Computed values

Formula & Functional & Valence-band offset (CsAuCl₃ minus Ca₄Sb₂O) [eV] & Conduction-band offset (CsAuCl₃ minus Ca₄Sb₂O) [eV] \\
\hline
I4/mmm CsAuCl3(001) on I4/mmm Ca4Sb2O(001) & r2SCAN+rVV10 with HSE06 band edges & -1.08 & -1.60 \\